Calculated properties

| formula | space group | case | functional | result |
|---|---|---|---|---|
| Sc2GaSi | P21/m | - | r2SCAN | main component V_zz of the EFG tensor at Ga -4.15 ×10²¹ V/m²; (V_xx − V_yy)/V_zz at the Ga site 0.96; Ga quadrupolar coupling constant C_Q (absolute value) 17.2 MHz; highest nuclear quadrupole resonance frequency of gallium 9.82 MHz; main component V_zz of the EFG tensor at Si -1.43 ×10²¹ V/m²; (V_xx − V_yy)/V_zz at the Si site 0.11 |
| BaAgGaSn2 | I-4m2, tetragonal | - | r2SCAN | gallium 4p occupation number per atom 2.2; occupied Ga 4p band center relative to the Fermi level -3.65 eV; tin 5s occupation number per atom 1.4; occupied Sn 5s band center relative to the Fermi level -7.70 eV; tin 5p occupation number per atom 3.1; occupied Sn 5p band center relative to the Fermi level -2.80 eV |
| Tc3Co4Si | I4/mmm | (112) surface | r2SCAN | E_vac − E_F 4.5 eV |
| Ca2MgZnBi4 | I-4m2, tetragonal | - | r2SCAN+rVV10 | CIE 1976 lightness 71; CIELAB a* 0.00; b* value -14; chroma C* 14 |